Calculated properties

compound; symmetry; system; theory; remark; result
CuSc2B4O10; P2_1/c; -; r²SCAN and HSE06; -; "ν of the strongest IR band 1114 1/cm; absolute infrared intensity of the most intense band 3864 km/mol; total infrared intensity 17074 km/mol; ωLO,max 1306 1/cm"
K2Pd2CoS4(110); Fmmm; 7.9 Å thick layer; HSE06; doubtful; E_vac − E_CBM 4.47 eV
InTa3Se6; P6_3/mcm; -; r²SCAN+rVV10; -; resistivity × MFP, worst axis 95.8 ×10⁻¹⁶ Ω m²
TiMnAu4; C2/m; -; PBEsol+DMFT; -; "largest persistent d-electron local moment in the paramagnet 3.909 Bohr magnetons; instantaneous d-shell moment (maximum over sites) 3.993 Bohr magnetons"